Simulation summary

ordered Cd0.5Zn0.5Sb0.5As0.5 (P2_12_12_1, No. 19) (temperature: 600, bands: hse06, carriers: holes, doping: 19) was studied in AMSET without the carriers' screening of phonons (r2SCAN's bands fitted to HSE06's, with spin-orbit coupling), where its AMSET thermopower at 600 K for 10¹⁹ cm⁻³ hole doping equals 241 μV K⁻¹, its AMSET power factor S²σ at optimal hole doping at 600 K equals 18.3 μW/(cm K²), its maximum p-type power factor along the best axis at 600 K from AMSET equals 23.9 μW/(cm K²), its p-type power factor anisotropy at 600 K (AMSET, best-axis peak over worst-axis value at the same doping) equals 1.6 and its ZT_max (p-type, T = 600 K, κph assumed) equals 0.57.